Q: What does r2SCAN meta-GGA give for orthorhombic CaMnOSe in #29?
A: The hole effective mass along c is 2.7 m_e, the hole mass along the a-axis is 3.7 m_e and the hole mass along the b-axis is 37 m_e.

Q: What does r2SCAN meta-GGA give for triclinic La$_3$Y$_2$In intermetallic in #2?
A: The C$_{45}$ is -2.9 GPa, the C$_{46}$ is -0.8 GPa and the C$_{56}$ is -0.2 GPa.

Q: What does r2SCAN+rVV10 give for orthorhombic Ba$_3$OSb$_2$ in #55 (temperature: 300 K)?
A: The a-axis lattice thermal conductivity is 1.1 W/m·K, the lattice thermal conductivity along the b axis is 0.88 W/m·K and the κ$_{lat}$ (c axis) is 1.5 W/m·K.

Task: estimate the r2SCAN meta-GGA result for the point defect In$_\text{Si}$ in reidite (zirconium(IV) silicate) in #88 (on 1 of 10 sublattice sites).
Answer: calculated largest gap near E$_F$ 4.655 eV and calculated energy separation between the highest filled and lowest empty states 0.000 eV
When undoped ZrSiO4 (phase not stated) is measured, the band gap is 6.5 eV.

Task: estimate the r2SCAN+U result for CrNbO4 in C2/m.
Answer: ΔE$_{hull}$ 0.0 meV atom⁻¹ and density ρ 4.62 g/cm3

Task: estimate the r2SCAN meta-GGA result for monoclinic tripotassium hexafluorocuprate (K$_3$CuF$_6$) in #14.
Answer: mean net atomic charge of K from Bader analysis 0.90 e, mean net atomic charge of Cu from Bader analysis 1.75 e and mean net atomic charge of F from Bader analysis -0.74 e

Task: estimate the evGW@r2SCAN result for monoclinic hafnium aluminum fluoride HfAl$_2$F$_8$ in #12 ((010) in-plane biaxial strain of +2%).
Answer: calculated direct gap E$_g$,dir 7.709 eV

Q: What does r2SCAN meta-GGA give for tetragonal PtCu$_4$Zn$_5$ intermetallic in #123?
A: The unscreened Drude plasma energy is 7.82 eV, the smallest eigenvalue of the unscreened plasma frequency tensor is 7.36 eV, the lowest-energy plasmon is 13.49 eV, the Q$_{LSP}$ (−ε′/ε″) at 633 nm is 2.7, the solar energy absorption of an opaque layer is 21 % and the daylight transmittance of a 10 nm film is 51 %.

Task: estimate the r2SCAN meta-GGA result for orthorhombic Al$_2$N$_2$O$_3$SiSr in #19.
Answer: dimensionless Fröhlich coupling strength for electrons 2.30, electron polaron stabilization energy 127 meV, polaron effective mass m*$_p$ (electron) 0.62 m_e and average LO phonon energy 54 meV

Q: What does r2SCAN meta-GGA give for filled skutterudite LaOs$_4$Sb$_{12}$?
A: The real permittivity ε′ at 633 nm is 22 and the imaginary relative permittivity (2nk) at 633 nm is 17.

Task: estimate the r2SCAN meta-GGA result for tetragonal HfCu$_2$Ga$_2$ intermetallic in #139.
Answer: E$_{form}$ -0.26 eV per atom

Q: What does GGA-PBEsol give for Bi substituting for Ni in L12 Ni3Fe in Pm-3m (1 in 24)?
A: The D(E) averaged from about 0.4 eV below to about 0.4 eV above E$_F$ is 0.956 states/eV per atom, the spin polarization around the Fermi energy is -61.16 % and the largest on-site spin moment is 2.861 μB.